Calculated properties

At the optB88-vdW level, Sc4CNO2 (space group I4/mmm) shows a mean density of states in a window of roughly ±0.2 eV centred on E$_F$ of 0.193 states/eV per atom.
According to MACE-MPA-0 (machine-learned potential), TiNi2Si6 (space group Immm) (+2% biaxial strain in the (010) plane) has an E$_{strained}$ − E$_{unstrained}$ of 4.296 meV atom⁻¹ and a direction-averaged in-plane stress σ$_{ip}$ (positive for tension) of 2.418 GPa.